Simulation summary

| Compound | Space group | Case | Method | Remark | Result |
|---|---|---|---|---|---|
| tetragonal YAl6 | P4/nbm, #125 | - | DFT (r2SCAN) | - | number of electrons outside the atoms per formula unit 0.60 |
| Bi4Ti3O12 | Pc | Cl on O's site, site 2a at 0.22 0.3 0.19, in the growth that favours it most | r²SCAN with HSE06 band edges | further charges may be stable | defect formation energy at mid-gap 1.08 eV |
| hexagonal Zr10Ga3Sb3 | P-62m, #189 | - | DFT (r2SCAN) | - | bulk modulus B 116 GPa |
| monoclinic Cu2AgAu2Zn2 | C2/m, #12 | - | DFT (r2SCAN) | - | electric field gradient (EFG) Vzz at zinc nuclei 2.51 ×10²¹ V/m²; asymmetry parameter of the electric field gradient at Zn 0.18; Zn NQCC (absolute value) 7.40 MHz; highest Zn NQR frequency 2.20 MHz |
| monoclinic AgGaTeSe | Cc, #9 | (010)-oriented surface, outermost layer AgTe, subsurface GaSe | r²SCAN+rVV10 | - | mean in-plane tensile surface stress 0.8 N/m |
| orthorhombic MgNiIn | Pnma, #62 | (010)-oriented surface, film 10.7 angstroms in thickness | SevenNet-l3i5 (machine-learned potential) | - | surface energy 0.70 J/m^2 |
| InP | - | point defect Zn_In, at the defect's most favorable μ limit | r²SCAN+rVV10 with HSE06 band edges | - | defect formation energy at mid-gap 0.30 eV |
| tetragonal Sr2MgAg4Ge3 | P-4m2, #115 | - | DFT (r2SCAN) | - | unscreened plasma energy of the conduction electrons 4.36 eV; lowest unscreened intraband plasma energy over electric-field directions 3.96 eV; lowest plasmon excitation energy 12.31 eV; localized surface plasmon resonance quality factor −ε1/ε2 at 633 nm 0.56; solar absorptance of an opaque sample 40 %; visible light transmittance of a 10 nm film 41 % |
| hexagonal KPbP | P63mc, #186 | point defect K_Pb×, supercell size: 24 atoms, reference: pure elements | DFT (r2SCAN) | - | formation energy 1.43 eV |
| cubic ScIrBi | F-43m, #216 | - | DFT (r2SCAN) | - | imaginary part of the interband dielectric function at 0.5 eV 7.4; imaginary part of the interband dielectric function at 0.75 eV 25; imaginary part of the interband dielectric function at 1 eV 9.4; imaginary part of the interband dielectric function at 1.25 eV 4.0; imaginary part of the interband dielectric function at 1.5 eV 2.5; imaginary part of the interband dielectric function at 2 eV 6.2 |
| rhombohedral LaSb5O12 | R-3m, #166 | point defect C_O, Wyckoff position 18h (0.12, 0.88, 0.13) | r²SCAN with HSE06 band edges | - | unpaired-spin count for q = +4 0.00; unpaired-spin count for q = +2 0.00; unpaired-spin count for q = +1 1; unpaired-spin count for q = 0 0.00; unpaired-spin count for q = -1 1; unpaired-spin count for q = -2 0.00 |
| rhombohedral BaZrAs2 | R3m, #160 | - | r²SCAN+rVV10 | - | imaginary part of the interband dielectric function at 3 eV 8.9; imaginary part of the interband dielectric function at 5 eV 10 |
| tetragonal ScAu2 | I4/mmm, #139 | (110)-oriented surface | DFT (r2SCAN) | - | work function Φ 4.25 eV |
| cubic Mg7Ag | Fm-3m, #225 | - | DFT (r2SCAN) | - | average volume per atom 21.3 Å^3/atom |
| NbTaW2Si2 | Fmm2 | - | DFT (PBEsol) | - | minimum optical phonon frequency ω_min at the Γ point (imaginary modes negative) 104.9 cm⁻¹ |
| trigonal Hf2SeS3 | P-3m1, #164 | - | hybrid DFT (HSE06) | - | clamped-ion dielectric permittivity ε(∞) 7.31; index of refraction (n) 2.70; birefringence Δn 0.732; reflectivity below the band gap 0.212; αel 22.5 Å³ per formula unit |
| hexagonal SrCuAs (11-20) on a tetragonal Rb2HgO2 (110) substrate, coincidence cell 2 | - | - | r²SCAN+rVV10 with HSE06 band edges | - | VBO (SrCuAs relative to Rb2HgO2) 3.01 eV; CBO (SrCuAs relative to Rb2HgO2) 0.144 eV |
| monoclinic Fe14O19(OH)4·H2O | C2, #5 | - | r²SCAN+U+rVV10 | - | crystallographic density Dx 4.85 g cm⁻³ |
| orthorhombic Li2MnS2 | Ibam, #72 | - | DFT (r2SCAN) | - | ΔE_hull 65 meV/atom; cohesion energy 3.75 eV/atom; crystallographic density Dx 2.53 g cm⁻³ |
| hexagonal BaGa2O4 | P63, #173 | - | r²SCAN shifted to the HSE06 gap | - | real part of the refractive index at 589 nm with the electric field perpendicular to c 1.79; index of refraction for c-polarized light (589 nm) 1.76 |
| tetragonal CaPt7Sb2P2 | I4/mmm, #139 | - | DFT (r2SCAN) | - | hyperbolic bandwidth 0.00 eV; interband ε2 averaged over 800–2500 nm 39 |
| cubic CoTi2O4 | Fd-3m, #227 | - | MACE-MPA-0 (machine-learned potential) | - | longitudinal wave speed cL in a polycrystal 6.927 km s⁻¹; polycrystalline shear wave velocity 3.158 km s⁻¹; θD from the mean sound velocity 475.7 K |
| rhombohedral K2ErIO6 | R-3m, #166 | - | DFT (r2SCAN) | - | conduction-band effective mass 0.84 m_e |
| cubic Ba2CaWO6 | Fm-3m, #225 | - | DFT (r2SCAN) | - | minimum W–O interatomic distance 1.92 Å; minimum Ca–O interatomic distance 2.28 Å; minimum Ba–O interatomic distance 2.98 Å |
| IrCo7Ni2 | C2/m | (100) surface, 12.5 Å film | HISS | - | magnetization M 1.72 μB/atom |
| orthorhombic Ta3SiC | Cmcm, #63 | - | DFT (r2SCAN) | - | minimum Ta–C interatomic distance 2.13 Å; minimum Ta–Si interatomic distance 2.56 Å |
| triclinic Pd4Te3Br4 | P-1, #2 | - | r²SCAN+SOC | - | spin-splitting energy ΔE (VB) 0.00 meV; α (VB spin splitting) 0.00 eV Å; conduction-electron spin splitting 0.00 meV; spin-splitting strength α in the conduction band 0.00 eV Å |
| tetragonal V5Rh4Pt | P4/mmm, #123 | - | DFT (r2SCAN) | - | V-3d N(EF) per eV per V atom 1.27; Rh-4d N(EF) per eV per Rh atom 0.38; Pt-5d N(EF) per eV per Pt atom 0.19 |
| monoclinic La2ZnVO6 | P21/c, #14 | - | r²SCAN+U | - | magnetization M 0.00 μB/atom |
| rhombohedral CrP2Se6 | R3, #146 | - | DFT (r2SCAN) | - | heat of formation -0.29 eV/atom |
| monoclinic MgCo3O6 | C2, #5 | - | r²SCAN+U | - | heat of formation -1.48 eV/atom |
| cubic CdTe (110) covered by orthorhombic Pd3Te2 (010) | - | - | r²SCAN+rVV10 | this method failed a lab check: work of separation | interfacial work of separation 0.807 J/m^2 |